Computed values

DFT-PBEsol predicts that Fe₃Ni₇PdPt (#47) ([010]–[001] shear strain: +5.4%) has a magnetic moment of 1.14 μB per atom.
r²SCAN+rVV10 predicts that CaCuPt (#74) has a magnetic moment of 0.00 μB per atom.
DFT (LDA) gives VSe2 (P63mc) a magnetic moment of 0.12 μB per atom.
DFT-r2SCAN gives O₆PtRhSn (#102) a magnetic moment of 0.00 μB per atom.
r²SCANh gives L12 FeNi3 (Pm-3m) a magnetic moment of 1.48 μB per atom. In experiments on it, the saturation moment per atom is 1.2 μB (Cu3Au type, 0 K, ordered state).
r²SCAN+U predicts that CrF₄Rb (#15) has a magnetic moment of 0.00 μB per atom.
AM05 gives GeTi₃Zn₂ (#123) a magnetic moment of 0.00 μB per atom.
DFT-r2SCAN predicts that RbNaRuO4 (Pnna) has a magnetic moment of 0.00 μB per atom.
DFT-r2SCAN gives Mn₁₃Si₃ (#99) a magnetic moment of 0.00 μB per atom.
DFT-r2SCAN gives Ba2FeTaO6 (P4/mmm) (+1.6% biaxial strain in the (001) plane) (remark: not the ground state) a magnetic moment of 0.49 μB per atom.
DFT-r2SCAN predicts that Cr₁₂Ga₂Mg₃Se₂₄ (#119) has a magnetic moment of 0.88 μB per atom.
DFT-r2SCAN predicts that ClO₄RuSr (#2) has a magnetic moment of 0.14 μB per atom.
DFT-r2SCAN predicts that BaSn2F11 (Cmmm) has a magnetic moment of 0.07 μB per atom.
r²SCAN+U predicts that Bi₂FeIrO₈ (#65) has a magnetic moment of 0.27 μB per atom.
r²SCANh gives BGaO₄Pb (#62) a magnetic moment of 0.00 μB per atom.
MS-PBEl gives GeO₄V (#82) (-2% axial strain in the [001] direction) a magnetic moment of 0.17 μB per atom.
DFT-r2SCAN predicts that MgN₂Ta (#194) (remark: the magnetic order is undecided) has a magnetic moment of 0.18 μB per atom.
DFT-r2SCAN predicts that BaSnMoO6 (C2/m) has a magnetic moment of 0.00 μB per atom.
DFT-r2SCAN gives Pd2HfO5 (Imm2) a magnetic moment of 0.00 μB per atom.
DFT-r2SCAN predicts that FeGa₂Ni (#123) has a magnetic moment of 0.58 μB per atom.
DFT-r2SCAN predicts that FeMn₃Si₄Y₂ (#115) has a magnetic moment of 0.51 μB per atom.
DFT-r2SCAN predicts that AuNi (#129) has a magnetic moment of 0.00 μB per atom.
DFT-r2SCAN gives Ag₃₂F₄₀Li₇Tl (#1) a magnetic moment of 0.00 μB per atom.
DFT-r2SCAN gives Fe₂NiY₅ (#156) a magnetic moment of 0.40 μB per atom.
r²SCAN+U predicts that La3NpO6Cl3 (P63/m) has a magnetic moment of 0.00 μB per atom.
DFT-r2SCAN gives 1T-VS2 (P-3m1) (+1.12% shear strain between [11-20] and [0001]) a magnetic moment of 0.33 μB per atom.
r²SCAN+rVV10 gives Ce₂PaRb₂Se₆ (#12) a magnetic moment of 0.09 μB per atom.
DFT-r2SCAN predicts that AsMn₂ (#62) has a magnetic moment of 0.31 μB per atom.
BLYP gives LaO₄SrV (#65) a magnetic moment of 0.28 μB per atom.
r²SCAN+U predicts that MnPuF₆·3H₂O (#9) has a magnetic moment of 0.53 μB per atom.
r²SCAN+rVV10 gives GeIn₂LiSb (#24) a magnetic moment of 0.00 μB per atom.
r²SCAN+rVV10 gives GaTi4Te8 (F-43m) a magnetic moment of 0.00 μB per atom.